optB86b-vdW run on ScPdZnSn in F-43m finished: unit cell volume = 285.1 Å³, number of atoms in the cell = 16
DFT (r2SCAN) run on Zr2SeS in Pc finished: unit cell volume = 152.3 Å³, number of formula units Z = 2
DFT (r2SCAN) run on Ni14MnMo in #123 finished: unit cell volume (16 atoms) = 175.7 Å³, volume per atom = 10.98 Å³
PET-OMAD-S (machine-learned potential) run on GaSc2YN4 in #25 finished: unit cell volume = 113.8 Å³, number of formula units Z = 1
optB88-vdW run on hexagonal Mn5Si3 in #193 finished: unit cell volume = 184.8 Å³, number of formula units Z = 2
WC run on CsN3 in #166 finished: unit cell volume (hexagonal axes) = 326.2 Å³, number of atoms in the cell = 12
AM05 run on ZnS2 in #205 finished: unit cell volume = 205.4 Å³, number of atoms in the cell = 12, volume per atom = 17.12 Å³
rMS-RPBEl run on AgAcSeO6 in #149 finished: unit cell volume (Z = 1) = 130.0 Å³